Computed values

At the HSE06 + SOC level, LiAsSe₂ (Cc, monoclinic) shows a conductivity-to-relaxation-time ratio (undoped, most conductive direction, 600 K) of 0.00023 ×10¹⁸ per Ω m s, a conductivity-to-relaxation-time ratio (undoped, most conductive direction, 900 K) of 0.023 ×10¹⁸ per Ω m s, an undoped conductivity-to-relaxation-time ratio in the second most conductive principal direction at 600 K of 4.6e-05 ×10¹⁸ per Ω m s, an undoped conductivity-to-relaxation-time ratio in the second most conductive principal direction at 900 K of 0.0044 ×10¹⁸ per Ω m s, an undoped electrical conductivity over relaxation time along the third principal axis at 600 K of 2e-05 ×10¹⁸ per Ω m s and an undoped electrical conductivity over relaxation time along the third principal axis at 900 K of 0.0015 ×10¹⁸ per Ω m s.
At the DFT-HSE06 level, Mg₂Ge₃O₈ (P6₃mc, hexagonal) shows a calculated electronic band gap of 4.8 eV.
At the r2SCAN+rVV10 level, the HfNI/CdI₂ vdW heterojunction shows a binding energy per unit area of 11.8 meV/Å^2, an interfacial distance of 3.84 Å and an interface dipole of -0.000593 eV.
According to DFT-r2SCAN, AgAu₂Sn₈ (C2/m, monoclinic) has an interband ε_2 at 3 eV of 11 and an interband ε_2 at 5 eV of 3.1.
According to DFT-r2SCAN, Sr₃EuZr₄O₁₂ (Pm, monoclinic) has a shortest Zr–O distance of 2.09 Å, a shortest Eu–O distance of 2.50 Å and a shortest Sr–O distance of 2.51 Å.
At the SevenNet-0 (machine-learned potential) level, SrCaCo₄Al₄N₈ (P1, triclinic) shows a wavenumber of the lowest-lying optical phonon at the Brillouin zone centre (negative if imaginary) of 49.33 cm^-1.
At the DFT (LDA) level, HfCuSi₂ (P4/nmm, tetragonal) (+1.2% (001) biaxial strain) shows a calculated electronic band gap of 0.0 eV.
According to PBE0+SOC, BaO₃ (Aea2, orthorhombic) (pressurized to 10 GPa) has a calculated smallest direct gap of 5.893 eV.
According to DFT-PBEsol, HoCoSi (Pnma) has an atomic volume of 16 Å³ per atom.
According to optPBE-vdW, Na2ScBiSe2S2 (P2/m) has a calculated smallest direct gap of 1.884 eV.
According to DFT-r2SCAN, Ag₂CuAsO₄ (P1, triclinic) has an energy separation between the two highest valence bands of 0.47 eV.
At the DFT-r2SCAN level, ZrNi₄Cu (F4̄3m, cubic) shows a wavelength of the dip in R(λ) of 400 nm and a reflectivity at the dip of 48 %.